DFT results

In<sub>15</sub>CdO<sub>24</sub> [No. 13] was studied in r²SCAN, where its unit-cell volume (80 atoms) equals 1053 Å³.

InSi [No. 164] was studied in r²SCAN, where its unit cell volume equals 100.2 Å³, its number of atoms in the cell equals 4 and its volume per atom equals 25.06 Å³.

Mo<sub>2</sub>SbP [No. 31] was studied in SG4, where its unit-cell volume equals 132.1 Å³, its number of formula units Z equals 2 and its volume per atom equals 16.51 Å³.

Ni<sub>7</sub>Rh [No. 225] was studied in HSE06, where its unit cell volume equals 374.4 Å³ and its number of atoms in the cell equals 32.